DFT results

Y2Ru(310) surface (I4/mcm) by DFT (r2SCAN) => work function 2.88 eV